With AM05, we obtain for In3AlAs2P2 (Pmm2) a mixing energy relative to In3AlP4 and In3AlAs4 in the Pmm2 structure of 5.106 meV per atom.